DFT results

compound & symmetry & case & theory & result \\
\hline
Fe2Co & P-3m1 & -1.2% biaxial strain in the (0001) plane & PBEsol+DMFT & largest lasting moment of a d shell in the paramagnet 1.864 μB; largest instantaneous moment of a d shell 2.383 μB \\
K2Mo(BO3)2 & P-1 & - & r²SCAN+U & formation energy -2.40 eV/atom \\